Calculated properties

[PBEsol] cubic Eu3Pt4In4 (space group I-43m, no. 217) (remark: another spin order may be lower): total magnetic moment = 20.81 μB/formula unit
[WC] trigonal HfMn3Ga8 (space group P3m1, no. 156) (remark: another spin order may be lower): total magnetic moment = 10.52 μB/formula unit
[r²SCAN+rVV10] cubic Sr3NdGe4O12 (space group Im-3m, no. 229) (remark: 4f moments left out): total magnetic moment = 0.00 μB/formula unit
[r2SCAN] monoclinic Na2BiO3 (space group C2/c, no. 15): total magnetic moment = 0.00 μB/formula unit